O5Sc2Sn (space group Cmcm) by r²SCAN => net spin moment 0.00 μB/atom
CsPaRb2S4 (space group C2/m) by r2SCAN+rVV10 shifted to the HSE06 gap => refractive index n (λ → ∞) 2.10, electronic contribution to the dielectric constant 4.41, n(589 nm) 2.22, optical birefringence (λ → ∞) 0.179, Δn at 589 nm 0.224, V-number 11
Cl4F2K2Os (space group I4/mmm) by HSE => computed bandgap energy 2.22 eV
Ba2BiCdP (space group P21/m) by r2SCAN+rVV10 => energy above the hull (EAH) 18 meV per atom, atomisation energy per atom 3.38 eV per atom, theoretical density 5.72 g/cm³, E_form (SOC) -0.995 eV per atom
LiHg2InS4 (space group I-42m) by r2SCAN+rVV10 => theoretical density 5.64 g/cm³, decomposition energy ΔE_d (compound minus competing phases) 25 meV per atom, atomisation energy per atom 2.92 eV per atom
LaOP (space group Cmcm) by r²SCAN => plasma energy 3.49 eV, root mean square (RMS) electron velocity on the Fermi surface 6.97 ×10⁵ m/s, resistivity–mean free path product (ρλ) 34.0 ×10⁻¹⁶ Ω m², lowest free-carrier plasma energy 0.29 eV, maximum plasma frequency 5.64 eV, product of resistivity and electron mean free path along the most favourable axis 14.7 ×10⁻¹⁶ Ω m²
Ca3MgO4 (space group Pmmm), holes by r2SCAN+SOC => Seebeck coefficient S at T = 600 K and doping concentration 1e+18 cm⁻³ 754 μV/K, Seebeck coefficient S at T = 600 K and doping concentration 1e+19 cm⁻³ 556 μV/K, Seebeck coefficient S at T = 600 K and doping concentration 1e+20 cm⁻³ 360 μV/K, Seebeck coefficient S at T = 600 K and doping concentration 1e+21 cm⁻³ 178 μV/K
BiFe2Zr5 (space group I4/mcm) by r²SCAN => mean Bader effective charge Q_B of Zr 1.05 e, mean Bader effective charge Q_B of Fe -1.78 e, mean Bader effective charge Q_B of Bi -1.70 e
Cr3PdTe8 (space group R-3m) by r2SCAN+rVV10 => magnitude of m_s(Cr) with SOC 2.95 μB, magnitude of m_s(Te) with SOC 0.13 μB, net spin magnetisation including spin-orbit coupling 7.88 μB per formula unit
γ-TeO2 (space group P212121), Cl on O's site, site 4a at 0.17 0.25 0.22, in the growth that favours it most by r2SCAN with HSE06 band edges => defect formation energy ΔH_D,q (q = +1, E_F = E_V) -1.02 eV, defect formation energy ΔH_D,q (q = 0, E_F = E_V) 1.84 eV, defect formation energy ΔH_D,q (q = -1, E_F = E_V) 4.88 eV
orthorhombic beryllium silicon nitride (space group Pna21), copper-on-silicon substitution (CuSi), substituted fraction x = 1/8 by r2SCAN+rVV10 => substitution energy E_sub 7.77 eV
Cu2HfSSe2 (space group C2/m) by OFR2 => E_form -0.86 eV per atom
Fe2Ge2Tm (space group I4/mmm) by r²SCAN => spectral reflectance R(λ) at 450 nm 41 %, spectral reflectance R(λ) at 550 nm 47 %, spectral reflectance R(λ) at 633 nm 52 %, spectral reflectance R(λ) at 650 nm 53 %
S4SeTe2Y4 (space group C2/m), p-type carriers by HSE06+SOC => Seebeck coefficient S at T = 900 K and doping concentration 1e+18 cm⁻³ 733 μV/K, Seebeck coefficient S at T = 900 K and doping concentration 1e+19 cm⁻³ 535 μV/K, Seebeck coefficient S at T = 900 K and doping concentration 1e+20 cm⁻³ 337 μV/K, Seebeck coefficient S at T = 900 K and doping concentration 1e+21 cm⁻³ 139 μV/K
Ca2Cl7Tl3 (space group Cmmm) by r2SCAN+rVV10 => electron effective mass m_e* along the a direction 0.66 m₀, electron mass parallel to the c-axis 0.67 m₀, m_e* along b 1.2 m₀
Au3Ba2Ge4Mg (space group P-4m2) by r²SCAN => hyperbolic window width 0.00 eV, mean imaginary dielectric constant ε₂ due to interband transitions at wavelengths of 800 to 2500 nm 27